orthorhombic InAgHf (space group Pmmn) by r2SCAN meta-GGA => cell volume (Z = 2) 122.6 Å³, volume per atom 20.43 Å³
FrLuS2 (space group R-3m) by HISS => unit cell volume (hexagonal axes) 341.8 Å³, number of atoms in the cell 12, volume per atom 28.48 Å³
monoclinic NiPdGeSi (space group Pm) by MACE-MPA-0 (machine-learned potential) => cell volume V (8 atoms) 114.0 Å³
rhombohedral ordered In0.5Ga0.5P0.75As0.25 (space group R3m) by r2SCAN meta-GGA => unit-cell volume (hexagonal axes, 24 atoms) 566.7 Å³
orthorhombic PdAu (space group Pmmn) by vdW-DF3-opt1 => cell volume V 64.04 Å³, number of formula units Z 2, volume per atom 16.01 Å³
Cd5SSe4 (space group R-3m) by PET-OMat-S (machine-learned potential) => unit-cell volume (hexagonal axes) 694.7 Å³, number of atoms in the cell 30, volume per atom 23.16 Å³
orthorhombic Al2Cu3Ag3 (space group Pmm2) by DFT (PBE) => unit cell volume (8 atoms) 119.6 Å³
calcite-type ScBO3 by r²SCANh => cell volume (hexagonal axes) 298.8 Å³, number of formula units Z 6
monoclinic Sc2SiGeO7 (space group Cm) by MACE-MPA-0+D3(BJ) (machine-learned potential) => volume of the conventional unit cell (Z = 2) 266.8 Å³
PbSi5C4Ge2 (space group P3m1) by HSE06 hybrid DFT => unit cell volume 175.6 Å³, number of formula units Z 1
monoclinic Hf3GeO8 (space group Cm) by DFT (PBE) => unit-cell volume 330.4 Å³, number of formula units Z 2, volume per atom 13.77 Å³
orthorhombic BiLi5O (space group P2_12_12_1) by r2SCAN meta-GGA => volume of the unit cell (Z = 4) 435.4 Å³